Within r²SCAN+rVV10, MgLaScIn (F-43m) is found to have a density of states within about 0.2 eV of the Fermi energy of 0.713 states/eV per atom and a mean Fermi speed of 2.927 10⁵ m/s.

Within LDA, CoNiZnSn (F-43m) is found to have a density of states within about 0.2 eV of the Fermi energy of 0.841 states/eV per atom, a mean Fermi speed of 3.627 10⁵ m/s and a largest local spin magnetic moment μ_spin of 0.001 μB.

Sc₆IrSb₂ (P-62m) was studied in HSE12, where its density of states within about 0.2 eV of the Fermi energy equals 0.691 states/eV per atom.

Within r2SCAN, TaC (P6₃/mmc) (NiAs-type before relaxation) is found to have a density of states within about 0.2 eV of the Fermi energy of 0.354 states/eV per atom, a mean Fermi speed of 5.241 10⁵ m/s, a modulus of rigidity (Hill average) of 187.8 GPa, a VRH Young's modulus of 468.5 GPa, an E − E_rocksalt of 336.2 meV/atom and a ν_VRH of 0.248. In the lab, TaC (Fm-3m) shows a shear modulus of 221 GPa and a Young's modulus of 560 GPa. In the lab, TaC (face centered cubic, Fm-3m) shows a Poisson's ratio of 0.24.